LaAgOSe [R-3m]
functional: r2SCAN
magnetic moment: 0.00 μB per formula unit

orthorhombic Cs2HfS3 [Cmcm]
functional: r2SCAN+rVV10
magnetic moment: 0.00 μB per formula unit

hexagonal KSrP [P-62m]
functional: r2SCAN+rVV10
magnetic moment: 0.00 μB per formula unit

stannite copper cadmium tin sulfide [I-42m]
functional: r2SCAN
magnetic moment: 0.00 μB per formula unit

orthorhombic PtNiCu2 [Pmm2]
functional: PBE
magnetic moment: 0.23 μB per formula unit

orthorhombic NbMnP [Pnma]
functional: PBEsol
remark: the magnetic order is undecided
magnetic moment: 0.92 μB per formula unit

AgYF4 [I4/mcm]
functional: r2SCAN
magnetic moment: 0.00 μB per formula unit

CuAl3P2Se2 [P-4m2]
functional: r2SCAN+rVV10
magnetic moment: 0.00 μB per formula unit

monoclinic Ta2PtSe7 [C2/m]
functional: vdW-DF3-opt2
magnetic moment: 0.00 μB per formula unit

trigonal YCuTe2 [P3m1]
functional: r2SCAN
magnetic moment: 0.00 μB per formula unit

triclinic RbMnO2 [P-1]
functional: r2SCAN+U
magnetic moment: 0.00 μB per formula unit

trigonal LaMnAsO6 [P312]
functional: r2SCAN+rVV10
remark: other calculations of this phase find no net moment
magnetic moment: 3.00 μB per formula unit